Calculated properties

alpha-W2HoKO8, at 300 kelvin
functional: r2SCAN meta-GGA
frequency below which heat is carried in 100 nm grains (50%): 64 cm-1
frequency below which heat is carried in 100 nm grains (90%): 350 cm-1

Ba2PN3 (space group P-1), at 600 kelvin
functional: r2SCAN meta-GGA
frequency below which heat is carried in 100 nm grains (50%): 55 cm-1
frequency below which heat is carried in 100 nm grains (90%): 726 cm-1